KAuBr₃ (C2/m, no. 12) by r²SCAN => volume of the unit cell (20 atoms) 658.9 Å³
In₂As (P6₃/mmc, no. 194) by MACE-MPA-0 (machine-learned potential) => volume of the unit cell (6 atoms) 147.3 Å³
C₂₈H₁₄Cl₂N₄ (P1̄, no. 2) by vdW-DF2 => volume of the unit cell 539.1 Å³, number of atoms in the cell 48
PbSe₃ (P2₁/m, no. 11) by r2SCAN+rVV10 => volume of the unit cell (Z = 2) 236.2 Å³, volume per atom 29.52 Å³
CrNiB₃ (Cmcm, no. 63) by GGA-PBE => volume of the unit cell 156.6 Å³, number of formula units Z 4
Ti₄RhCu₃ (P4mm, no. 99) by GGA-PBEsol => volume of the unit cell 112.4 Å³, number of formula units Z 1
C₈H₈O₂Te₂ (P1̄, no. 2) by HSE06+D3 => volume of the unit cell 248.1 Å³, number of formula units Z 1
La₂Ni₄InSi₃ (P4̄m2, no. 115) by GGA-PBEsol => volume of the unit cell 166.8 Å³, number of formula units Z 1, volume per atom 16.68 Å³
HgZn₃S₃Se (R3m, no. 160) by HSE => volume of the unit cell (hexagonal axes) 531.9 Å³, number of formula units Z 3
ordered K₀.₅Rb₁.₅CdCl₂Br₂ (Amm2, no. 38) by r²SCAN => volume of the unit cell (28 atoms) 923.9 Å³, volume per atom 33.00 Å³
Ni₁₃Al₄Sb₂Si₂O₂₈ (C2/m, no. 12) by r2SCAN+U => volume of the unit cell (98 atoms) 1033 Å³, volume per atom 10.54 Å³
ScHf2Si2 (P4/mbm) by GGA-PBEsol => volume of the unit cell 177.9 Å³, number of atoms in the cell 10
Cs2AgAuBr2Cl4 (I4/mmm) by r2SCAN+rVV10 => volume of the unit cell (20 atoms) 601.6 Å³
NbWMo2Si8 (Pmmm) by HSEsol => volume of the unit cell 160.5 Å³, number of atoms in the cell 12
Y₇In₃N₂ (Cmmm, no. 65) by r2SCAN+rVV10 => volume of the unit cell 550.8 Å³, number of formula units Z 2
ordered Zn₃Mo₀.₅W₀.₅N₄ (Pm, no. 6) by r²SCAN => volume of the unit cell 195.1 Å³, number of atoms in the cell 16, volume per atom 12.19 Å³
K₄Ge(P₂S₆)₂ (C2/c, no. 15) by rVV10 => volume of the unit cell 2134 Å³, number of atoms in the cell 84
K₂Ra₂V₃F₁₂ (P3m1, no. 156) by r2SCAN+rVV10 => volume of the unit cell 280.2 Å³, number of atoms in the cell 19
ZrGaInAl (Pmmm) by DFT-LDA => volume of the unit cell 72.36 Å³, number of formula units Z 1, volume per atom 18.09 Å³
Rb₂CuNiO₄ (Fdd2, no. 43) by r2SCAN+U => volume of the unit cell (Z = 8) 1354 Å³
Y₂MgGa₂ (P4/mbm, no. 127) by rev-vdW-DF2 => volume of the unit cell (Z = 2) 230.9 Å³
LiYSeTe (R3m) by DFT-LDA => volume of the unit cell (hexagonal axes, Z = 3) 290.3 Å³, volume per atom 24.19 Å³
In(TeO₃)F (P2₁/c, no. 14) by r²SCAN => volume of the unit cell 355.9 Å³, number of atoms in the cell 24
Sr₄MnO₅ (P1̄, no. 2) by r2SCAN+U => volume of the unit cell (20 atoms) 319.6 Å³, volume per atom 15.98 Å³
Hf₂IrGa₃ (R3̄m, no. 166) by r²SCAN => volume of the unit cell (hexagonal axes, Z = 3) 294.6 Å³, volume per atom 16.37 Å³
NiBr₂ (P3̄m1, no. 164) by rev-vdW-DF2 => volume of the unit cell 69.57 Å³, number of formula units Z 1
SrMgO₂ (P4/mmm, no. 123) by MACE-MPA-0 (machine-learned potential) => volume of the unit cell 57.61 Å³, number of formula units Z 1
WRu3 (Pm-3m) by DFT-LDA => volume of the unit cell (Z = 1) 54.99 Å³
Nb₄GaGe (P4/mcc, no. 124) by PET-OMAD-S (machine-learned potential) => volume of the unit cell (Z = 2) 200.6 Å³
InGa3O6 (R-3) by r2SCAN+D3(BJ)-ATM => volume of the unit cell (hexagonal axes, 60 atoms) 619.6 Å³
ordered Cs₀.₅Rb₁.₅FeO₂ (Amm2, no. 38) by r²SCAN => volume of the unit cell (20 atoms) 474.4 Å³
tetragonal CsAuI3 perovskite (I4/mmm) by r2SCAN+rVV10 => volume of the unit cell 809.6 Å³, number of atoms in the cell 20